Calculated properties

Ni4AgAl5 (110) (P4/mmm), 8.1 Å thick film by HSE06 -> average DOS within approximately ±0.2 eV of the Fermi level 0.332 states/eV per atom
Hf2Si (I4/mcm), +3% uniaxial strain along [100], other dimensions held by SCAN -> average DOS within approximately ±0.2 eV of the Fermi level 0.395 states/eV per atom